Calculated properties

Crystal; Space group; Theory; Remark; Result
trigonal ErH3; P-3c1; r²SCAN with spin–orbit coupling; The undoped crystal's own electrons and holes change the coefficient by 10 μV/K or more up to 10¹⁹ per cm³ at 300 K, up to 10²⁰ at 600 K and up to 10²⁰ at 900 K, and the second set's often at heavier doping and lower temperature too. Those values hang on the gap, and on giving electrons and holes the same relaxation time. r2SCAN can close a real gap. In the DFT code and without spin-orbit coupling, HSE06 gives these bands a gap of 0.15 eV; "relaxation-time-normalized electrical conductivity of the undoped crystal parallel to the a axis at 300 K 2.7 ×10¹⁸ per Ω m s; relaxation-time-normalized electrical conductivity of the undoped crystal parallel to the a axis at 600 K 4.3 ×10¹⁸ per Ω m s; relaxation-time-normalized electrical conductivity of the undoped crystal parallel to the a axis at 900 K 6.2 ×10¹⁸ per Ω m s; c-axis electrical conductivity per relaxation time σ/τ of the undoped material at 300 K 2.7 ×10¹⁸ per Ω m s; c-axis electrical conductivity per relaxation time σ/τ of the undoped material at 600 K 4.3 ×10¹⁸ per Ω m s; c-axis electrical conductivity per relaxation time σ/τ of the undoped material at 900 K 6.1 ×10¹⁸ per Ω m s"
tetragonal SnBeAg2Se4; I-4; HSE06 with spin–orbit coupling; -; "relaxation-time-normalized electrical conductivity of the undoped crystal parallel to the a axis at 900 K 0.00099 ×10¹⁸ per Ω m s; c-axis electrical conductivity per relaxation time σ/τ of the undoped material at 900 K 0.00097 ×10¹⁸ per Ω m s"
tetragonal Cu2CaGe2; I4/mmm; r²SCAN with spin–orbit coupling; The undoped crystal's own electrons and holes change the coefficient by 10 μV/K or more up to 10²¹ per cm³ at 300 K, up to 10²¹ at 600 K and up to 10²¹ at 900 K, and the second set's often at heavier doping and lower temperature too. Those values hang on the overlap, and on giving electrons and holes the same relaxation time. r2SCAN can close a real gap; "relaxation-time-normalized electrical conductivity of the undoped crystal parallel to the a axis at 300 K 610 ×10¹⁸ per Ω m s; relaxation-time-normalized electrical conductivity of the undoped crystal parallel to the a axis at 600 K 610 ×10¹⁸ per Ω m s; relaxation-time-normalized electrical conductivity of the undoped crystal parallel to the a axis at 900 K 610 ×10¹⁸ per Ω m s; c-axis electrical conductivity per relaxation time σ/τ of the undoped material at 300 K 970 ×10¹⁸ per Ω m s; c-axis electrical conductivity per relaxation time σ/τ of the undoped material at 600 K 960 ×10¹⁸ per Ω m s; c-axis electrical conductivity per relaxation time σ/τ of the undoped material at 900 K 950 ×10¹⁸ per Ω m s"
monoclinic Bi4Se5S; C2/m; HSE06 with spin–orbit coupling; -; "σ3/τ (undoped, 300 K) 0.21 ×10¹⁸ per Ω m s; σ3/τ (undoped, 600 K) 0.80 ×10¹⁸ per Ω m s; σ3/τ (undoped, 900 K) 1.6 ×10¹⁸ per Ω m s"
tetragonal Pt3DyB; P4mm; HSE06; -; "undoped conductivity σ divided by scattering time τ at 300 K 430 ×10¹⁸ per Ω m s; undoped conductivity σ divided by scattering time τ at 600 K 430 ×10¹⁸ per Ω m s; undoped conductivity σ divided by scattering time τ at 900 K 430 ×10¹⁸ per Ω m s"
CuHg2AlTe4; Pmn21; r²SCAN with spin–orbit coupling; The undoped crystal's own electrons and holes change the coefficient by 10 μV/K or more up to 10¹⁸ per cm³ at 600 K and up to 10¹⁹ at 900 K, and the second set's often at heavier doping and lower temperature too. Those values, of which some even have their sign reversed, hang on the gap, and on giving electrons and holes the same relaxation time. r2SCAN usually makes a gap too narrow. HSE06 gives these bands a gap of 0.80 eV; "undoped conductivity σ divided by scattering time τ at 600 K 0.075 ×10¹⁸ per Ω m s; undoped conductivity σ divided by scattering time τ at 900 K 0.41 ×10¹⁸ per Ω m s"
tetragonal AlInSe2; I4/mcm; HSE06 with spin–orbit coupling; -; "undoped conductivity σ divided by scattering time τ at 300 K 35 ×10¹⁸ per Ω m s; undoped conductivity σ divided by scattering time τ at 600 K 37 ×10¹⁸ per Ω m s; undoped conductivity σ divided by scattering time τ at 900 K 41 ×10¹⁸ per Ω m s"
tetragonal MgGeP2; P-4m2; r²SCAN with spin–orbit coupling; The undoped crystal's own electrons and holes change the coefficient by 10 μV/K or more up to 10¹⁸ per cm³ at 600 K and up to 10¹⁹ at 900 K, and the second set's often at heavier doping and lower temperature too. Those values, of which some even have their sign reversed, hang on the gap, and on giving electrons and holes the same relaxation time. r2SCAN usually makes a gap too narrow. HSE06 gives these bands a gap of 1.01 eV; "undoped conductivity σ divided by scattering time τ at 300 K 9.9e-05 ×10¹⁸ per Ω m s; undoped conductivity σ divided by scattering time τ at 600 K 0.071 ×10¹⁸ per Ω m s; undoped conductivity σ divided by scattering time τ at 900 K 0.78 ×10¹⁸ per Ω m s"
hexagonal CuYbSb; P63/mmc; r²SCAN with spin–orbit coupling; The undoped crystal's own electrons and holes change the coefficient by 10 μV/K or more up to 10²¹ per cm³ at 300 K, up to 10²¹ at 600 K and up to 10²¹ at 900 K, and the second set's often at heavier doping and lower temperature too. Those values, of which some even have their sign reversed, hang on the overlap, and on giving electrons and holes the same relaxation time. r2SCAN can close a real gap; "undoped conductivity σ divided by scattering time τ at 300 K 75 ×10¹⁸ per Ω m s; undoped conductivity σ divided by scattering time τ at 600 K 110 ×10¹⁸ per Ω m s; undoped conductivity σ divided by scattering time τ at 900 K 140 ×10¹⁸ per Ω m s"
W2SeS3; P-6m2; r²SCAN with spin–orbit coupling; The undoped crystal's own electrons and holes change the coefficient by 10 μV/K or more up to 10¹⁸ per cm³ at 900 K, and the second set's often at heavier doping and lower temperature too. Those values hang on the gap, and on giving electrons and holes the same relaxation time. r2SCAN usually makes a gap too narrow. HSE06 gives these bands a gap of 1.14 eV; "undoped conductivity σ divided by scattering time τ at 600 K 0.0015 ×10¹⁸ per Ω m s; undoped conductivity σ divided by scattering time τ at 900 K 0.045 ×10¹⁸ per Ω m s"
tetragonal SnGa2Te; I-42d; r²SCAN with spin–orbit coupling; The undoped crystal's own electrons and holes change the coefficient by 10 μV/K or more up to 10¹⁹ per cm³ at 600 K and up to 10¹⁹ at 900 K, and the second set's often at heavier doping and lower temperature too. Those values, of which some even have their sign reversed, hang on the gap, and on giving electrons and holes the same relaxation time. r2SCAN usually makes a gap too narrow. HSE06 gives these bands a gap of 0.56 eV; "undoped conductivity σ divided by scattering time τ at 300 K 0.015 ×10¹⁸ per Ω m s; undoped conductivity σ divided by scattering time τ at 600 K 0.25 ×10¹⁸ per Ω m s; undoped conductivity σ divided by scattering time τ at 900 K 0.88 ×10¹⁸ per Ω m s"
B1 CdO; -; r²SCAN with spin–orbit coupling; The undoped crystal's own electrons and holes change the coefficient by 10 μV/K or more up to 10¹⁹ per cm³ at 300 K, up to 10²⁰ at 600 K and up to 10²¹ at 900 K, and the second set's often at heavier doping and lower temperature too. Those values, of which some even have their sign reversed, hang on the gap, and on giving electrons and holes the same relaxation time. r2SCAN usually makes a gap too narrow. HSE06 gives these bands a gap of 0.88 eV; "undoped conductivity σ divided by scattering time τ at 300 K 0.67 ×10¹⁸ per Ω m s; undoped conductivity σ divided by scattering time τ at 600 K 3.3 ×10¹⁸ per Ω m s; undoped conductivity σ divided by scattering time τ at 900 K 7.1 ×10¹⁸ per Ω m s"
YCuSeS; P3m1; r²SCAN with spin–orbit coupling; -; "relaxation-time-normalized electrical conductivity of the undoped crystal parallel to the a axis at 900 K 0.0026 ×10¹⁸ per Ω m s; c-axis electrical conductivity per relaxation time σ/τ of the undoped material at 900 K 0.00094 ×10¹⁸ per Ω m s"
orthorhombic Zr6O11; Pmm2; r²SCAN with spin–orbit coupling; The undoped crystal's own electrons and holes change the coefficient by 10 μV/K or more up to 10¹⁸ per cm³ at 600 K and up to 10¹⁹ at 900 K, and the second set's often at heavier doping and lower temperature too. Those values hang on the gap, and on giving electrons and holes the same relaxation time. r2SCAN usually makes a gap too narrow. HSE06 gives these bands a gap of 1.15 eV; "relaxation-time-normalized electrical conductivity of the undoped crystal parallel to the a axis at 600 K 0.019 ×10¹⁸ per Ω m s; relaxation-time-normalized electrical conductivity of the undoped crystal parallel to the a axis at 900 K 0.24 ×10¹⁸ per Ω m s; intrinsic b-axis conductivity per unit relaxation time (σb/τ) at T = 600 K 0.011 ×10¹⁸ per Ω m s; intrinsic b-axis conductivity per unit relaxation time (σb/τ) at T = 900 K 0.15 ×10¹⁸ per Ω m s; c-axis electrical conductivity per relaxation time σ/τ of the undoped material at 600 K 3.1e-06 ×10¹⁸ per Ω m s; c-axis electrical conductivity per relaxation time σ/τ of the undoped material at 900 K 4.4e-05 ×10¹⁸ per Ω m s"
cubic SnRb2I6; -; r²SCAN with spin–orbit coupling; The undoped crystal's own electrons and holes change the coefficient by 10 μV/K or more up to 10¹⁹ per cm³ at 300 K, up to 10²⁰ at 600 K and up to 10²⁰ at 900 K, and the second set's often at heavier doping and lower temperature too. Those values, of which some even have their sign reversed, hang on the gap, and on giving electrons and holes the same relaxation time. r2SCAN usually makes a gap too narrow. HSE06 gives these bands a gap of 0.56 eV; "undoped conductivity σ divided by scattering time τ at 300 K 0.10 ×10¹⁸ per Ω m s; undoped conductivity σ divided by scattering time τ at 600 K 1.0 ×10¹⁸ per Ω m s; undoped conductivity σ divided by scattering time τ at 900 K 2.7 ×10¹⁸ per Ω m s"
monoclinic PtGe2Te2Se2; C2/m; r²SCAN with spin–orbit coupling; The undoped crystal's own electrons and holes change the coefficient by 10 μV/K or more up to 10¹⁸ per cm³ at 300 K, up to 10¹⁹ at 600 K and up to 10²⁰ at 900 K, and the second set's often at heavier doping and lower temperature too. Those values, of which some even have their sign reversed, hang on the gap, and on giving electrons and holes the same relaxation time. r2SCAN usually makes a gap too narrow. HSE06 gives these bands a gap of 0.40 eV; "σ3/τ (undoped, 300 K) 0.057 ×10¹⁸ per Ω m s; σ3/τ (undoped, 600 K) 0.74 ×10¹⁸ per Ω m s; σ3/τ (undoped, 900 K) 2.9 ×10¹⁸ per Ω m s"
Zn2Sn2SbP3; C2; HSE06 with spin–orbit coupling; -; "undoped conductivity σ divided by scattering time τ at 600 K 0.00015 ×10¹⁸ per Ω m s; undoped conductivity σ divided by scattering time τ at 900 K 0.0079 ×10¹⁸ per Ω m s"
monoclinic CdHg2Te3; Cc; r²SCAN with spin–orbit coupling; The undoped crystal's own electrons and holes change the coefficient by 10 μV/K or more up to 10¹⁹ per cm³ at 300 K, up to 10¹⁹ at 600 K and up to 10²⁰ at 900 K, and the second set's often at heavier doping and lower temperature too. Those values, of which some even have their sign reversed, hang on the gap, and on giving electrons and holes the same relaxation time. r2SCAN can close a real gap. HSE06 gives these bands a gap of 0.18 eV; "relaxation-time-normalized electrical conductivity of the undoped crystal along its most conductive axis at 300 K 0.47 ×10¹⁸ per Ω m s; relaxation-time-normalized electrical conductivity of the undoped crystal along its most conductive axis at 600 K 1.2 ×10¹⁸ per Ω m s; relaxation-time-normalized electrical conductivity of the undoped crystal along its most conductive axis at 900 K 2.3 ×10¹⁸ per Ω m s; σ/τ (no doping, second principal direction, T = 300 K) 0.47 ×10¹⁸ per Ω m s; σ/τ (no doping, second principal direction, T = 600 K) 1.2 ×10¹⁸ per Ω m s; σ/τ (no doping, second principal direction, T = 900 K) 2.2 ×10¹⁸ per Ω m s"
cubic InDy3C; Pm-3m; r²SCAN with spin–orbit coupling; The undoped crystal's own electrons and holes change the coefficient by 10 μV/K or more up to 10²⁰ per cm³ at 300 K, up to 10²⁰ at 600 K and up to 10²¹ at 900 K, and the second set's often at heavier doping and lower temperature too. Those values, of which some even have their sign reversed, hang on the overlap, and on giving electrons and holes the same relaxation time. r2SCAN can close a real gap. In the DFT code and without spin-orbit coupling, HSE06 gives these bands no gap; "undoped conductivity σ divided by scattering time τ at 300 K 8.8 ×10¹⁸ per Ω m s; undoped conductivity σ divided by scattering time τ at 600 K 13 ×10¹⁸ per Ω m s; undoped conductivity σ divided by scattering time τ at 900 K 19 ×10¹⁸ per Ω m s"
rhombohedral BiSiSe3; R-3; HSE06 with spin–orbit coupling; -; "relaxation-time-normalized electrical conductivity of the undoped crystal parallel to the a axis at 600 K 0.0027 ×10¹⁸ per Ω m s; relaxation-time-normalized electrical conductivity of the undoped crystal parallel to the a axis at 900 K 0.052 ×10¹⁸ per Ω m s; c-axis electrical conductivity per relaxation time σ/τ of the undoped material at 600 K 0.0018 ×10¹⁸ per Ω m s; c-axis electrical conductivity per relaxation time σ/τ of the undoped material at 900 K 0.033 ×10¹⁸ per Ω m s"
rhombohedral Sb2TeSe2; R3m; r²SCAN with spin–orbit coupling; The undoped crystal's own electrons and holes change the coefficient by 10 μV/K or more up to 10¹⁹ per cm³ at 600 K and up to 10²⁰ at 900 K, and the second set's often at heavier doping and lower temperature too. Those values hang on the gap, and on giving electrons and holes the same relaxation time. r2SCAN usually makes a gap too narrow. HSE06 gives these bands a gap of 0.32 eV; "undoped conductivity σ divided by scattering time τ at 300 K 0.016 ×10¹⁸ per Ω m s; undoped conductivity σ divided by scattering time τ at 600 K 0.42 ×10¹⁸ per Ω m s; undoped conductivity σ divided by scattering time τ at 900 K 1.8 ×10¹⁸ per Ω m s"
orthorhombic InSrAs; Pnma; r²SCAN with spin–orbit coupling; The undoped crystal's own electrons and holes change the coefficient by 10 μV/K or more up to 10²⁰ per cm³ at 300 K, up to 10²⁰ at 600 K and up to 10²⁰ at 900 K, and the second set's often at heavier doping and lower temperature too. Those values, of which some even have their sign reversed, hang on the overlap, and on giving electrons and holes the same relaxation time. r2SCAN can close a real gap. HSE06 gives these bands no gap; "undoped conductivity σ divided by scattering time τ at 300 K 35 ×10¹⁸ per Ω m s; undoped conductivity σ divided by scattering time τ at 600 K 40 ×10¹⁸ per Ω m s; undoped conductivity σ divided by scattering time τ at 900 K 46 ×10¹⁸ per Ω m s"
trigonal Sn2Sb2Te4S; P-3m1; r²SCAN with spin–orbit coupling; The undoped crystal's own electrons and holes change the coefficient by 10 μV/K or more up to 10¹⁸ per cm³ at 300 K, up to 10¹⁹ at 600 K and up to 10²⁰ at 900 K, and the second set's often at heavier doping and lower temperature too. Those values hang on the gap, and on giving electrons and holes the same relaxation time. r2SCAN usually makes a gap too narrow. HSE06 gives these bands a gap of 0.11 eV; undoped conductivity σ divided by scattering time τ at 600 K 0.89 ×10¹⁸ per Ω m s
Ta3N5; Cmcm; r²SCAN with spin–orbit coupling; -; "relaxation-time-normalized electrical conductivity of the undoped crystal parallel to the a axis at 900 K 0.00074 ×10¹⁸ per Ω m s; intrinsic b-axis conductivity per unit relaxation time (σb/τ) at T = 900 K 0.00015 ×10¹⁸ per Ω m s; c-axis electrical conductivity per relaxation time σ/τ of the undoped material at 900 K 0.00039 ×10¹⁸ per Ω m s"